DFT (PBEsol) predicts that MgZn2Te3 (Cm) has a volume of the unit cell (24 atoms) of 712.1 Å³ and a volume per atom of 29.67 Å³.

r2SCAN meta-GGA predicts that terbium ruthenate pyrochlore has a volume of the unit cell of 1052 Å³ and a number of atoms in the cell of 88.

r²SCAN+rVV10 gives potassamide (#11) a volume of the unit cell (8 atoms) of 101.5 Å³ and a volume per atom of 12.69 Å³.

r²SCAN+rVV10 gives CaYInCl6 (#163) a volume of the unit cell of 554.8 Å³ and a number of atoms in the cell of 18.